First-principles data

Zr3Ti2Cu3 (Immm) was studied in r²SCAN, where its C44 equals 17.5 GPa, its C55 equals 39.6 GPa and its C66 equals 37.1 GPa.

SrMnSi2O6 (C2/c) was studied in r2SCAN+U, where its C44 equals 63.4 GPa, its C55 equals 56.4 GPa, its C66 equals 65.3 GPa, its C15 equals 11.5 GPa, its C25 equals 2.6 GPa and its C35 equals 24.0 GPa.

Within r2SCAN+rVV10, Ga2Te2Se (Cc) is found to have a C44 of 21.0 GPa, a C55 of 18.9 GPa, a C66 of 13.1 GPa, a C15 of 0.9 GPa, a C25 of -1.1 GPa and a C35 of 2.8 GPa.

Within r²SCAN, Pt2AgIn4 (R-3m) is found to have a C11 of 98.7 GPa, a C12 of 72.5 GPa, a C13 of 67.7 GPa, a C33 of 144 GPa, a C44 of 24.3 GPa and a C14 of -2.5 GPa.

Li4MnTiO6 (C2) was studied in r2SCAN+U, where its C44 equals 54.5 GPa, its C55 equals 59.5 GPa, its C66 equals 108 GPa, its C15 equals 22.0 GPa, its C25 equals -19.4 GPa and its C35 equals 0.5 GPa.

o-silicon diphosphide (Pbam) was studied in r2SCAN+rVV10, where its C44 equals 4.6 GPa, its C55 equals 44.2 GPa and its C66 equals 11.0 GPa.

Within r2SCAN+rVV10, C5NCl5 (Pc) is found to have a C44 of 8.1 GPa, a C55 of 9.8 GPa, a C66 of 13.5 GPa, a C15 of 1.4 GPa, a C25 of -1.8 GPa and a C35 of 6.2 GPa.

Within r2SCAN+rVV10, C8H24F6N7NiP (P-1) is found to have a C24 of 2.8 GPa, a C25 of -1.4 GPa, a C26 of 2.5 GPa, a C34 of -0.3 GPa, a C35 of 0.0 GPa and a C36 of -2.5 GPa.